| Compound | Space group | Functional | Result |
|---|---|---|---|
| CuCsO | Cmcm, orthorhombic | r2SCAN+U | cell volume V 311.4 Å³; number of formula units Z 4 |
| NbTa3C5 | Cm, monoclinic | r2SCAN | cell volume V 218.0 Å³; number of atoms in the cell 18 |
| Ir3Cr | Pm-3m, cubic | LDA | cell volume V (Z = 1) 53.24 Å³ |
| MnGeN2 | Pna21 | r2SCANh | cell volume V (16 atoms) 189.6 Å³ |
| KAs4N3O6 | P6/mmm, hexagonal | LDA | cell volume V 214.9 Å³; number of formula units Z 1 |
| Zr4NiCu3 | P4/mmm | optB86b-vdW | cell volume V (Z = 1) 134.9 Å³ |
| IrMn2Ti3 | P4/mmm, tetragonal | r2SCAN | cell volume V 82.26 Å³; number of formula units Z 1 |
| RuTiO4 | C2/m, monoclinic | r2SCAN | cell volume V 296.7 Å³; number of formula units Z 4 |